First-principles data

* orthorhombic TiNbRu2 (Cmcm, #63): DFT (r2SCAN) volume 15 Å³ per atom
* amorphous Ta28.57O71.43 (at.%), Os_{Ta}: hybrid DFT (HSE06) (remark: this method missed its lab check; a learned potential made the glass; often inside a band) standard deviation over sites of the vertical level above valence band (charge -2 to -3) 0.12 eV
* NaCl-type gadolinium monoxide: DFT (r2SCAN) density 9.94 g/cm³, cohesive energy 6.39 eV/atom, states at Fermi level 0.37 per eV per atom
* TiPS (Immm): DFT (r2SCAN) formation energy -1.2 eV per atom